Calculated properties

* BaCr<sub>2</sub>S<sub>4</sub> (Pmmn): r2SCAN meta-GGA rms displacement along one axis at 0 K (Ba) 0.040 Å, rms displacement along one axis at 0 K (Cr) 0.042 Å, rms displacement along one axis at 0 K (S) 0.049 Å
* InGa<sub>2</sub>AlO<sub>6</sub> (R-3), ε<sub>biax</sub> = +0.75% in the (0001) plane: HLE16 calculated smallest direct gap 3.583 eV
* MgZnSe<sub>2</sub> (P3m1): r²SCAN+rVV10 gap slope with pressure 66.4 meV/GPa, calculated gap slope with log volume -3.84 eV, calculated least direct gap slope with log volume -3.84 eV, hydrostatic bulk modulus 57.8 GPa
* ThOs2B2 (Fddd): r2SCAN meta-GGA bulk modulus 223 GPa
* LiHoO<sub>2</sub> (P2<sub>1</sub>/c): r2SCAN meta-GGA volume 12.7 Å³ per atom
* Ca<sub>0.25</sub>Sr<sub>0.75</sub>MoO<sub>4</sub> (I4<sub>1</sub>/a), random alloy: HSE06 hybrid DFT calculated band gap 5.15 eV
* K<sub>3</sub>Y<sub>3</sub>NpSe<sub>8</sub> (R-3m): r²SCAN+rVV10 sizes of spin moments (with spin-orbit coupling, Np) 2.90 μB
* Cd<sub>4</sub>Zn<sub>2</sub>SeS<sub>3</sub>Te<sub>2</sub> (C2): r2SCAN meta-GGA (remark: doubtful) hole mass (harmonic mean over directions) 0.602 m_e